{"compound": "Ti4NbVSi4", "space_group": "P4/m", "method": "DFT (r2SCAN)", "volume of the conventional unit cell [Å³]": 149.3, "number of formula units Z": 1}
{"compound": "CdZn₅O₆", "space_group": "No. 8", "method": "DFT-PBE", "volume of the unit cell [Å³]": 314.5, "number of formula units Z": 2}
{"compound": "ScRuGa", "space_group": "No. 74", "method": "DFT (r2SCAN)", "volume of the conventional unit cell (Z = 4) [Å³]": 196.6}
{"compound": "BiSbTe3", "space_group": "C2/m", "method": "PBE+D3(BJ)", "unit-cell volume [Å³]": 648.0, "number of atoms in the cell": 20, "volume per atom [Å³]": 32.40}
{"compound": "ZnHg₂S₂Se", "space_group": "No. 36", "method": "hybrid DFT (HSE06)", "volume of the unit cell [Å³]": 598.3, "number of atoms in the cell": 24}
{"compound": "Sc₃Bi₂S", "space_group": "No. 12", "method": "DFT (r2SCAN)", "cell volume V (Z = 2) [Å³]": 287.1}
{"compound": "Ba₂SnRuO₆", "space_group": "No. 225", "method": "DFT-PBEsol", "cell volume (Z = 4) [Å³]": 534.3, "volume per atom [Å³]": 13.36}
{"compound": "InGa₃N₄", "space_group": "No. 6", "method": "SevenNet-0 (machine-learned potential)", "volume of the unit cell [Å³]": 101.9, "number of formula units Z": 1}
{"compound": "Ge₃C", "space_group": "No. 166", "method": "HSEsol", "unit cell volume (hexagonal axes, 24 atoms) [Å³]": 403.3}
{"compound": "Ga3AlP2As2", "space_group": "Pmm2", "method": "GFN1-xTB (tight binding)", "unit-cell volume [Å³]": 181.8, "number of formula units Z": 1, "volume per atom [Å³]": 22.72}
{"compound": "Th3P4-type Ce₃S₄", "method": "DFT (r2SCAN)", "conventional cell volume [Å³]": 654.1, "number of formula units Z": 4}
{"compound": "Mg3Sn2O5", "space_group": "I4/mmm", "method": "SevenNet-l3i5 (machine-learned potential)", "remark": "doubtful: it relaxed to a cell whose proportions differ from the given one's by over 8%", "unit cell volume [Å³]": 311.4, "number of atoms in the cell": 20, "volume per atom [Å³]": 15.57}
{"compound": "Ti3Cu2Al", "space_group": "Pmmn", "method": "EAM (force field)", "remark": "doubtful: it relaxed to a cell whose proportions differ from the given one's by over 8%", "unit cell volume (12 atoms) [Å³]": 187.5}
{"compound": "CaYAu₂Li₂", "space_group": "No. 8", "method": "r2SCAN+SOC", "unit-cell volume (Z = 2) [Å³]": 251.3}
{"compound": "RaNiC2", "space_group": "P4122", "method": "r2SCAN+rVV10", "unit cell volume (Z = 4) [Å³]": 361.0}
{"compound": "HfZrAg", "space_group": "P4/mmm", "method": "r2SCAN+SOC", "unit cell volume [Å³]": 125.1, "number of formula units Z": 2}
{"compound": "Tl₂CaF₄", "space_group": "No. 55", "method": "DFT (r2SCAN)", "unit cell volume [Å³]": 267.0, "number of formula units Z": 2}
{"compound": "La2AsTe", "space_group": "P4/mmm", "method": "N12", "cell volume (4 atoms) [Å³]": 122.4, "volume per atom [Å³]": 30.59}
{"compound": "Sn₂C₅Si", "space_group": "No. 25", "method": "DFT-PBEsol", "volume of the conventional unit cell [Å³]": 100.3, "number of atoms in the cell": 8}
{"compound": "Sr₂BeO₃", "space_group": "No. 64", "method": "r2SCAN+rVV10", "conventional cell volume [Å³]": 628.3, "number of atoms in the cell": 48}
{"compound": "PrEu₂O₃", "space_group": "No. 164", "method": "DFT (r2SCAN)", "unit cell volume (6 atoms) [Å³]": 96.36}
{"compound": "cubic silver tantalate", "method": "DFT-PBEsol", "unit cell volume (5 atoms) [Å³]": 61.83}
{"compound": "LaRuAs₂", "space_group": "No. 166", "method": "PET-MAD-S 1.6 (machine-learned potential)", "volume of the conventional unit cell (hexagonal axes, Z = 3) [Å³]": 244.6}
{"compound": "Rh2NiCu2Al5", "space_group": "C2/m", "method": "DFT-PBEsol", "unit cell volume [Å³]": 274.3, "number of formula units Z": 2, "volume per atom [Å³]": 13.72}
{"compound": "Sc₂Ge", "space_group": "No. 129", "method": "DFT (r2SCAN)", "volume of the unit cell [Å³]": 123.8, "number of formula units Z": 2}
{"compound": "Ni₄SiO₇", "space_group": "No. 173", "method": "r2SCAN+U", "conventional cell volume [Å³]": 237.4, "number of atoms in the cell": 24}
{"compound": "Ga₄SnO₈", "space_group": "No. 12", "method": "DFT (r2SCAN)", "unit cell volume [Å³]": 300.3, "number of formula units Z": 2, "volume per atom [Å³]": 11.55}
{"compound": "CsLiGa2Te2Se2", "space_group": "I-4m2", "method": "r2SCAN+rVV10", "conventional cell volume (16 atoms) [Å³]": 464.3}
{"compound": "ScNbPd₂Sn₂", "space_group": "No. 160", "method": "DFT (r2SCAN)", "unit cell volume (hexagonal axes, Z = 3) [Å³]": 371.0}
{"compound": "Sn₃SSeTe", "space_group": "No. 8", "method": "optB88-vdW", "unit cell volume [Å³]": 365.4, "number of formula units Z": 2, "volume per atom [Å³]": 30.45}
{"compound": "CaZnPN", "space_group": "P4/nmm", "method": "vdW-DF-cx", "conventional cell volume [Å³]": 124.0, "number of atoms in the cell": 8}
{"compound": "BaSr₃O₂I₄", "space_group": "No. 8", "method": "PBE+D3", "volume of the conventional unit cell (20 atoms) [Å³]": 642.0}